compound & space group & functional & net moment [μB/formula unit] \\
\hline
BiBO$_3$ & Cc & DFT (r2SCAN) & 0.00 \\
FeNi7 & Fm-3m & DFT (r2SCAN) & 7.98 \\
Li$_2$Zr$_3$N$_4$ & P3m1 & DFT (r2SCAN) & 0.00 \\
Cs$_2$MgSnSe$_2$S$_2$ & P$\bar{4}$2$_1$m & r²SCAN+rVV10 & 0.00 \\
ThNF & R$\bar{3}$m & vdW-DF3-opt2 & 0.00 \\
Ta$_2$Ge & Pnma & r²SCAN+rVV10 & 0.00 \\
AlTi$_2$O$_4$ & Fd$\bar{3}$m & DFT (r2SCAN) & 0.00 \\
Ag$_3$SiO$_4$ & R3c & hybrid DFT (HSE06) & 1.00 \\
KAsP$_2$S$_6$ & P2$_1$ & r²SCAN+rVV10 & 0.00 \\
Ir2FeAl & Fm-3m & DFT (r2SCAN) & 4.57 \\
Cs3NiO2(O2)2 & P-1 & r²SCAN+U & 1.0 \\
CoFe$_2$V$_3$O$_8$ & R$\bar{3}$m & DFT (r2SCAN) & 4.00 \\
LaMgZn & P$\bar{6}$2m & DFT (r2SCAN) & 0.00 \\
AgMoO$_2$(AsO$_4$) & P2$_1$2$_1$2$_1$ & DFT (r2SCAN) & 0.00 \\
Li$_5$Ge$_2$ & R$\bar{3}$m & r²SCAN+rVV10 & 0.00 \\
Li$_5$Sn & Immm & DFT (r2SCAN) & 0.84 \\